Simulation summary

| Formula | Space group | System | Method | Result |
|---|---|---|---|---|
| tetragonal RbTlMgF<sub>4</sub> | #107 | T = 300 K | DFT (r2SCAN) | cubic anharmonicity of the forces at classical thermal amplitudes as a percentage of the harmonic term 20; 4ph percentage of the scattering rate of heat-carrying modes 23; wave-like tunneling share of κ<sub>L</sub> in percent 17 |
| orthorhombic Pd<sub>8</sub>PtSb<sub>2</sub> | #71 | - | DFT (r2SCAN) | real part of the dielectric function at 633 nm -7.3; imaginary part of the dielectric constant at a wavelength of 633 nm 20 |